DFT results

HSE06 run on Cu2CdSiTeS3 [Pmn2_1] finished: calculated minimum vertical gap between the valence and conduction bands = 1.78 eV
r²SCAN run on NaGaCl4 [P2_12_12_1] finished: refractive index na (E ∥ a) = 1.646, n (E ∥ b) = 1.640, index of refraction for c-polarized light = 1.635
r²SCAN+rVV10 run on Ca2LaInTe4 [P2/m], at 300 K finished: lattice contribution to the thermal conductivity along a within one grain of size 100 nm = 2.0 W/m·K, κL ∥ b (within one 100 nm grain) = 2.2 W/m·K, κL along c in a single 100 nm grain = 2.0 W/m·K
r²SCAN+rVV10 run on La4GaTe3 [P2/c] finished: plasma energy ħω_p = 2.56 eV, square root of the mean-square Fermi velocity = 4.84 ×10⁵ m/s, bulk resistivity × electron mean free path = 37.1 ×10⁻¹⁶ Ω m², minimum plasma energy ħω_p = 2.42 eV, maximum plasma energy ħω_p = 2.68 eV, figure of merit ρλ along the optimal transport axis = 34.1 ×10⁻¹⁶ Ω m²
HSE06 + spin-orbit coupling run on SrZrN2 [R-3m], holes finished: highest power factor normalised by the relaxation time at 300 K = 6.4 ×10¹⁰ W/(m K² s), highest power factor normalised by the relaxation time at 600 K = 30 ×10¹⁰ W/(m K² s), highest power factor normalised by the relaxation time at 900 K = 65 ×10¹⁰ W/(m K² s)
r²SCAN+rVV10 run on Ba3As2 [R-3c] finished: me* (DOS) = 0.27 m_0, effective density of states in the conduction band at 300 K = 3.5e+18 per cm³, spacing of the two lowest CBs = 1.06 eV, effective mass of holes = 1.9 m_0, hole DOS effective mass = 6.0 m_0, Nv at 300 K = 3.7e+20 per cm³
r²SCAN+rVV10 run on BaSeS2 [P-42_1m] finished: incompressibility = 42 GPa
HSE06 + spin-orbit coupling run on β-Ca3Al2N4, CB electrons finished: Seebeck coefficient S at T = 600 K and doping concentration 1e+18 cm⁻³ = -612 μV/K, Seebeck coefficient S at T = 600 K and doping concentration 1e+19 cm⁻³ = -415 μV/K, Seebeck coefficient S at T = 600 K and doping concentration 1e+20 cm⁻³ = -222 μV/K, Seebeck coefficient S at T = 600 K and doping concentration 1e+21 cm⁻³ = -78 μV/K